We ran PET-OMAD-S (machine-learned potential) on tetragonal LaAgMo$_2$O$_8$ (I-4, tetragonal) and found that its cell volume (24 atoms) is 332.4 Å³ and its volume per atom is 13.85 Å³.
When orthorhombic W$_2$MoReB$_4$ (Pmm2, orthorhombic) is calculated with r2SCAN meta-GGA, the cell volume is 82.00 Å³ and the number of formula units Z is 1.
We ran MACE-MPA-0 (machine-learned potential) on rhombohedral Cd$_2$Sn$_3$S$_3$Se$_2$ (R-3m, rhombohedral) and found that its unit cell volume (hexagonal axes) is 734.4 Å³, its number of formula units Z is 3 and its volume per atom is 24.48 Å³.
We ran DFT (PBEsol) on rhombohedral Cd$_3$Al$_2$O$_6$ (R3m, rhombohedral) and found that its unit-cell volume (hexagonal axes, 33 atoms) is 408.7 Å³.
We ran DFT (PBEsol) on monoclinic NbWCu2Al4 (C2) and found that its conventional cell volume (Z = 6) is 693.1 Å³.
We ran DFT-LDA on Ti3SnH (Pm-3m) and found that its volume of the unit cell (5 atoms) is 67.89 Å³.
We ran r2SCAN meta-GGA on half-Heusler TiPdSb and found that its unit-cell volume is 241.3 Å³, its number of atoms in the cell is 12 and its volume per atom is 20.11 Å³.
We ran HSE06 hybrid DFT on hexagonal NaLiCO$_3$ (P6$_3$/mmc, hexagonal) and found that its volume of the conventional unit cell (Z = 2) is 143.8 Å³.
When tetragonal V$_2$Te (P4/nmm, tetragonal) is calculated with optB88-vdW, the cell volume (Z = 2) is 113.6 Å³.
When tetragonal Cs$_2$HgCl$_4$ (I4/mmm, tetragonal) is calculated with r²SCAN+rVV10, the conventional cell volume (Z = 2) is 475.4 Å³.
We ran DFT (PBEsol) on Zn7SeTe6 (R3m) and found that its unit cell volume (hexagonal axes, 42 atoms) is 1138 Å³.
When rhombohedral TiNbCN (R3m, rhombohedral) is calculated with r2SCAN meta-GGA, the volume of the unit cell (hexagonal axes) is 125.2 Å³ and the number of formula units Z is 3.
We ran SevenNet-l3i5 (machine-learned potential) on zircon (ZrSiO$_4$) and found that its conventional cell volume (24 atoms) is 271.7 Å³.
We ran PET-OMat-S (machine-learned potential) on AlGa5As6 (Cm) and found that its unit-cell volume is 570.6 Å³ and its number of formula units Z is 2.
We ran HSE06 hybrid DFT on monoclinic K$_6$NaGeO$_3$(PO$_4$)S (P2$_1$, monoclinic) and found that its unit cell volume (Z = 2) is 699.0 Å³.
We ran r²SCAN+rVV10 on tetragonal Tl$_2$GaAlS$_4$ (I-4, tetragonal) and found that its volume of the conventional unit cell is 392.5 Å³ and its number of formula units Z is 2.
We ran r2SCAN meta-GGA on orthorhombic PtPd$_3$ (Cmmm, orthorhombic) and found that its cell volume (Z = 2) is 119.8 Å³.
We ran r2SCAN meta-GGA on MnIrSn (F-43m) and found that its cell volume V is 231.0 Å³ and its number of atoms in the cell is 12.
We ran SevenNet-0 (machine-learned potential) on orthorhombic TaPt$_2$ (Pnma, orthorhombic) and found that its conventional cell volume is 195.2 Å³, its number of atoms in the cell is 12 and its volume per atom is 16.27 Å³.
When tetragonal KGaGeSe$_4$ (I-4, tetragonal) is calculated with r²SCAN+rVV10, the volume of the conventional unit cell (Z = 2) is 404.0 Å³.
When orthorhombic Ni$_5$PdPt$_6$ (Cmmm, orthorhombic) is calculated with r2SCAN meta-GGA, the conventional cell volume is 323.8 Å³ and the number of formula units Z is 2.
We ran optB88-vdW on tetragonal TiCo$_2$Ni (P4/mmm, tetragonal) and found that its unit cell volume is 46.26 Å³, its number of formula units Z is 1 and its volume per atom is 11.56 Å³.
When monoclinic Mg(OH)F (P2$_1$/m, monoclinic) is calculated with vdW-DF3-opt2, the volume of the conventional unit cell (8 atoms) is 79.92 Å³.
When WMoS4 (P-3m1) is calculated with GFN1-xTB (tight binding), the conventional cell volume is 207.5 Å³, the number of formula units Z is 2 and the volume per atom is 17.29 Å³.